First-principles data

With r2SCAN+rVV10, we obtain for Ba5Sb2P [C2/c] (remark: the magnetic order is undecided) a net magnetic moment μ of 0.12 μB/atom. With DFT-r2SCAN, we obtain for Co₂NiRh₃ [Cmmm] a net magnetic moment μ of 1.31 μB/atom. With DFT-r2SCAN, we obtain for CaY₂Ni₉ [R3m] a net magnetic moment μ of 0.18 μB/atom. With r2SCAN+rVV10, we obtain for C₁₂H₈MnN₄S₂ [C2/c] a net magnetic moment μ of 0.00 μB/atom. Calculations on yttrium digermanate [P4₃2₁2] with DFT-r2SCAN yield a net magnetic moment μ of 0.00 μB/atom. With DFT-r2SCAN, we obtain for ZrMn₄In [F4̄3m] (noncollinear tetrahedral spin configuration) a net magnetic moment μ of 0.00 μB/atom. With DFT-r2SCAN, we obtain for Pb₂HfZrO₆ [Cm] a net magnetic moment μ of 0.00 μB/atom. With DFT-r2SCAN, we obtain for Fe4AgAl5 [P4/mmm] a net magnetic moment μ of 0.00 μB/atom. Calculations on Sr₂CuO₃Cl [P4/nmm] with r2SCAN+U+rVV10 yield a net magnetic moment μ of 0.00 μB/atom. With DFT-r2SCAN, we obtain for Pd₃VS₄ [P4̄3m] a net magnetic moment μ of 0.00 μB/atom. With r2SCAN+U, we obtain for Cu6MnO8 [Fm-3m] a net magnetic moment μ of 0.15 μB/atom. With r2SCAN+rVV10, we obtain for hexagonal iron monogermanide [P6/mmm] (uniaxial [11̄00] strain of -3.6%) a net magnetic moment μ of 1.06 μB/atom. Experiment gives unstrained FeGe (B20, P213) a saturation moment per atom of 0.5 μB (bulk, field-saturated helimagnet). Calculations on CsNaTcCl₆ [P3̄1c] with r2SCAN+rVV10 yield a net magnetic moment μ of 0.00 μB/atom. With DFT-r2SCAN, we obtain for La2CrPd3As4 [P-4m2] a net magnetic moment μ of 0.38 μB/atom. With DFT-r2SCAN, we obtain for Li₃La₃As₄ [I4̄3d] a net magnetic moment μ of 0.00 μB/atom. With r2SCAN+rVV10, we obtain for Na2NbI6 [R-3] a net magnetic moment μ of 0.11 μB/atom.